Hf4CN3 (R-3m) was studied in r2SCAN (remark: metallic, and in good metals electrons carry most of the heat), where its electronic thermal conductivity from the Wiedemann–Franz law at 300 K equals 46 W/(m K), its bulk-to-shear modulus ratio equals 1.50, its longitudinal sound velocity v_L equals 6.16 km s⁻¹, its transverse sound velocity equals 3.66 km s⁻¹, its average sound velocity equals 4.05 km s⁻¹, its Debye temperature (Θ_D) equals 530 K and its κ_L,min equals 1.4 W/(m K).
Ag2SbAsTe4 (P2/m) was studied in r2SCAN+rVV10, where its interband ε_2 at 0.5 eV equals 14, its interband ε_2 at 0.75 eV equals 8.7, its interband ε_2 at 1 eV equals 23, its interband ε_2 at 1.25 eV equals 47, its interband ε_2 at 1.5 eV equals 55 and its interband ε_2 at 2 eV equals 71.
TaRh3Zn2 (Cmmm) was studied in r2SCAN, where its stiffness coefficient c11 equals 352 GPa, its stiffness coefficient c12 equals 121 GPa, its stiffness coefficient c13 equals 173 GPa, its stiffness coefficient c22 equals 339 GPa, its stiffness coefficient c23 equals 183 GPa and its stiffness coefficient c33 equals 278 GPa.
A gold-on-nickel substitution (site 1 of 2) in Ni2CuAl (I-4m2) (sublattice concentration 1/16) was studied in r2SCAN (remark: doubtful: it includes the strain energy of another functional's geometry), where its substitution energy E_sub equals 0.4 eV.
KRe2O4F7 (P2/c) was studied in r2SCAN+rVV10, where its m_h* at 22° from [101] equals 2.5 m_0 and its hole effective mass at 27 degrees from the crystallographic a direction equals 8.8 m_0.
Within PET-MAD-S 1.6 (machine-learned potential), Ba2In3Ge (R-3m) is found to have a min. optical phonon freq. at Γ (imag. as negative) of -32.19 cm-1.
Within r2SCAN+rVV10, Rb3Sn4Br12 (Im-3) is found to have a principal component of the electric field gradient at the rubidium site of 2.80 ×10²¹ V/m², a Rb quadrupolar asymmetry parameter η_Q of 0.47, a Rb quadrupolar coupling constant C_Q (absolute value) of 9.04 MHz, a position of the highest-frequency peak in the rubidium NQR spectrum of 4.68 MHz, a principal component of the electric field gradient at the tin site of 1.57 ×10²¹ V/m² and a Sn quadrupolar asymmetry parameter η_Q of 0.00.
Within r2SCAN, TiRh5Ga2 (I4/mmm) is found to have a Ga quadrupolar coupling constant C_Q (absolute value) of 12.9 MHz and a position of the highest-frequency peak in the gallium NQR spectrum of 6.43 MHz.
Within r2SCAN, GdRuB2 (Pnma) (remark: metallic, and in good metals electrons carry most of the heat) is found to have a bulk-to-shear modulus ratio of 1.65, a longitudinal sound velocity v_L of 5.99 km s⁻¹, a transverse sound velocity of 3.46 km s⁻¹, an average sound velocity of 3.85 km s⁻¹, a Debye temperature (Θ_D) of 492 K and a κ_L,min of 1.3 W/(m K).
Within HSE06 + spin-orbit coupling, holes in As2Se2S (R-3m) is found to have a thermoelectric power at 600 K and a carrier density of 1e+18 cm⁻³ of 651 μV K⁻¹, a thermoelectric power at 600 K and a carrier density of 1e+19 cm⁻³ of 454 μV K⁻¹, a thermoelectric power at 600 K and a carrier density of 1e+20 cm⁻³ of 265 μV K⁻¹ and a thermoelectric power at 600 K and a carrier density of 1e+21 cm⁻³ of 103 μV K⁻¹.
Mg3Pt2PdGa3 (P-62m) was studied in PBEsol, where its volume equals 17 Å3/atom.
Within B3PW91, La2Sn2O5Se2 (I4/mmm) is found to have an onset of the high-absorption region (α ≥ 10/μm) of 2.908 eV, a spectral reflectance at 589 nm of 18.83 %, a n(589 nm) of 2.524, an optical constant k at λ = 589 nm of 0.138, a n(193 nm) of 2.550 and an optical constant k at λ = 193 nm of 0.958.
Rb6HgS4 (P63mc) was studied in HSE06, where its electronic part of the relative permittivity (ε_el) equals 3.53, its refr. index equals 1.88, its double refraction equals 0.016, its R (below E_g) equals 0.093 and its electronic dipole polarizability equals 39.8 Å³ per formula unit.
Within r2SCAN+rVV10, amorphous HfO2-ZrO2-SiO2 (molar ratio 50:31:19) (remark: a learned potential made the glass; this method failed its lab check; its conductivities tend to be low) is found to have a κ_AF at 100 K of 0.385 W/(m K), a κ_AF at 150 K of 0.541 W/(m K), a κ_AF at 200 K of 0.658 W/(m K), a κ_AF at 250 K of 0.743 W/(m K), a κ_AF at 400 K of 0.881 W/(m K) and a κ_AF at 500 K of 0.925 W/(m K).
VCr3Ru4 (Im-3m) was studied in PBEsol+DMFT, where its largest paramagnetic-state d-shell local moment at long times equals 1.704 Bohr magnetons, its largest instantaneous d-electron local moment equals 2.585 Bohr magnetons and its QP mass enhancement equals 2.432.
Within r2SCAN with HSE06 band edges, a nitrogen-on-oxygen substitution in ordered In1.75Ga0.25O3 (C2/c) (Wyck. 8f, x/a = 0.1, y/b = 0.13, z/c = 0.74) is found to have a ZPL position for hole capture by a center of charge -1 of 1.91 eV, an E_rel (h⁺ capture at q = -1) of 0.73 eV, an avg. phonon energy (h⁺ capture at q = -1) of 45 meV, a lower limit of the Huang-Rhys parameter for hole capture at q = -1 of 16.2, a classical NMP hole-capture barrier (initial charge state -1) of 0.48 eV and a luminescence peak if a centre of charge -1 captures a hole radiatively of 1.18 eV.
UAu2Si2 (P4/nmm) was studied in r2SCAN, where its Drude plasma energy ħΩ_p equals 3.35 eV, its Fermi velocity v_F (rms) equals 4.24 ×10⁵ m/s, its product of resistivity and mean free path equals 21.0 ×10⁻¹⁶ Ω m², its lowest plasma frequency ω_p equals 2.89 eV and its ρλ product along the best axis equals 18.6 ×10⁻¹⁶ Ω m².
an InF3 (0001) [R-3c]/Si2N2O (010) [Cmc21] junction was studied in r2SCAN+rVV10, where its work of interfacial separation equals 1.72 J/m², its minimum interfacial distance equals 1.61 angstrom and its interface dipole equals -0.22 eV.
Within r2SCAN, the (110) surface of ZnBe3Se4 (P-43m) (ending in Se over 2 Be, from the bulk band edges) is found to have a surface electron affinity (EA) of 3.0 eV.
Within PBEsol, Na2Li2MgZnTe4 (Cm) (remark: doubtful) is found to have a static ε_r of 11.
LaMg4Pd2 (P42/mnm) was studied in r2SCAN, where its compression modulus equals 62 GPa.
TiVRe2 (Fm-3m) was studied in r2SCAN, where its shear modulus μ equals 120 GPa and its Young's modulus E equals 315 GPa.
Within r2SCAN, the Cr3B2(110) surface (P4/mbm) (outermost layer B, subsurface Cr2B2) is found to have an electron work function of 5.3 eV.
Within r2SCAN+rVV10, K2NaAlAs2 (Ibam) is found to have a c-axis hole effective mass of 0.91 m_0 and a m_h* along a of 2.5 m_0.